{"formula": "triclinic AlSb₂Te₂Br₄", "sg": "P1̄, No. 2", "xc": "r²SCAN+rVV10", "unit cell volume [Å³]": 2408, "number of atoms in the cell": 72}
{"formula": "Au(IO3)2", "sg": "P21/c", "xc": "DFT-r2SCAN", "unit cell volume (18 atoms) [Å³]": 336.8}